{"formula": "lanthanum yttrium copper oxide La₂YCu₃O₆", "sg": "C2/m", "xc": "LDA", "unit-cell volume [Å³]": 396.5, "number of formula units Z": 2, "volume per atom [Å³]": 16.52}
{"formula": "intermetallic Cd₆Cu", "sg": "R3̄", "xc": "r2SCAN", "unit-cell volume (hexagonal axes, Z = 3) [Å³]": 433.2, "volume per atom [Å³]": 20.63}
{"formula": "Eu2BrF3", "sg": "P-3m1", "xc": "r2SCAN+rVV10", "unit-cell volume [Å³]": 107.2, "number of atoms in the cell": 6}
{"formula": "intermetallic V₂Os", "sg": "P3̄m1", "xc": "HSE06", "unit-cell volume [Å³]": 78.98, "number of atoms in the cell": 6}
{"formula": "FePd4", "sg": "I4/m", "xc": "EAM (force field)", "unit-cell volume (10 atoms) [Å³]": 141.4, "volume per atom [Å³]": 14.14}
{"formula": "ordered Sn₀.₃Si₀.₇", "sg": "R3m", "xc": "r2SCAN", "unit-cell volume (hexagonal axes, 30 atoms) [Å³]": 728.0}
{"formula": "Sr2Au3Zn5", "sg": "Ibam", "xc": "r2SCAN", "unit-cell volume (40 atoms) [Å³]": 836.0}
{"formula": "BaSrTi2O6", "sg": "Amm2", "xc": "PBE", "unit-cell volume (20 atoms) [Å³]": 256.8}
{"formula": "HfPtSe4", "sg": "P2/m", "xc": "LDA", "unit-cell volume [Å³]": 130.5, "number of formula units Z": 1}
{"formula": "lithium copper germanide LiCu₆Ge", "sg": "P6̄m2", "xc": "r2SCAN", "unit-cell volume (Z = 1) [Å³]": 95.28}
{"formula": "TiWSe₂Te₂", "sg": "P6̄m2", "xc": "r2SCAN+D3(BJ)", "unit-cell volume (6 atoms) [Å³]": 141.6, "volume per atom [Å³]": 23.59}
{"formula": "intermetallic HfFe₄Zr", "sg": "F4̄3m", "xc": "PET-OMat-S (machine-learned potential)", "unit-cell volume [Å³]": 341.6, "number of formula units Z": 4}